Calculations on CoIn3 [Pnma] with DFT (r2SCAN) yield a plasma frequency of 2.67 eV, an rms band velocity at the Fermi level of 3.57 ×10⁵ m/s, an electrical resistivity times electron MFP of 27.4 ×10⁻¹⁶ Ω m², a minimum plasma frequency of 2.62 eV, a plasma frequency along the direction where it is highest of 2.74 eV and a product of resistivity and electron mean free path along the most favourable axis of 26.7 ×10⁻¹⁶ Ω m².

Calculations on AsSe [Pmma, #51] with r2SCAN+rVV10 yield a plasma frequency of 3.91 eV, an rms band velocity at the Fermi level of 12.9 ×10⁵ m/s, an electrical resistivity times electron MFP of 45.2 ×10⁻¹⁶ Ω m², a minimum plasma frequency of 0.66 eV, a plasma frequency along the direction where it is highest of 6.70 eV and a product of resistivity and electron mean free path along the most favourable axis of 15.6 ×10⁻¹⁶ Ω m².

With DFT (r2SCAN), we obtain for La3Mg7Pd4 [C2/m, #12] a plasma frequency of 3.31 eV, an rms band velocity at the Fermi level of 3.96 ×10⁵ m/s, an electrical resistivity times electron MFP of 19.2 ×10⁻¹⁶ Ω m², a minimum plasma frequency of 2.32 eV, a plasma frequency along the direction where it is highest of 4.24 eV and a product of resistivity and electron mean free path along the most favourable axis of 12.5 ×10⁻¹⁶ Ω m².

With DFT (r2SCAN), we obtain for YSc4Pd5 [P4/mmm, #123] a plasma frequency of 5.18 eV, an rms band velocity at the Fermi level of 5.89 ×10⁵ m/s, an electrical resistivity times electron MFP of 11.3 ×10⁻¹⁶ Ω m², a minimum plasma frequency of 3.18 eV, a plasma frequency along the direction where it is highest of 5.93 eV and a product of resistivity and electron mean free path along the most favourable axis of 8.82 ×10⁻¹⁶ Ω m².